First-principles data

At the HSE06 hybrid DFT level, ordered Ba₀.₅Sr₀.₅AgAuSnSe₄ (P2) shows a shortest distance from Se to its first shell of neighbours of 2.444 Å and a longest distance from Se to its first shell of neighbours of 2.562 Å.